Calculations on Al$_{2}$As$_{3}$In in Pmn2$_{1}$ with r²SCAN yield a softest optical mode frequency at q = 0 (negative if unstable) of 49.47 cm-1, an average linear CTE at 300 K of 4.463 10⁻⁶/K, a mode-averaged Grüneisen parameter at T = 300 K of 0.610, a heat capacity C$_{p}$ at 300 K of 135.84 J/(mol K) and an entropy at 298.15 K of 184.44 J/(mol K).